First-principles data

Formula, Symmetry, Method, Formation energy [eV/atom]
NdDy2In3Se6, #12, r2SCAN+rVV10, -1.49
Ta4RuFe3, #123, hybrid DFT (HSE06), -0.10
CaAl3Ge, #8, DFT (PBEsol), -0.24
C20H14CdO10, #2, r2SCAN+rVV10, -0.47